- chromium titanium aluminium carbide (space group P6_3/mmc, #194): DFT-r2SCAN atomic volume 11.1 A^3/atom
- C: diamond with 1 B and 1 S added, and 4 C removed, structure 74bc39: PBEsol energy change from the start -0.65 eV
- Al2PAs (space group R-3m): DFT-PBE formation energy per atom -0.29 eV per atom
- V2Os (space group I4/mmm, #139): DFT-PBEsol phonon-limited electrical resistivity at room temperature in the lowest-resistivity direction 8.23 μΩ cm, ratio of the largest to the smallest principal resistivity 1.25, line resistivity at 8 nm linewidth and 300 K (square cross-section) 18.9 μΩ cm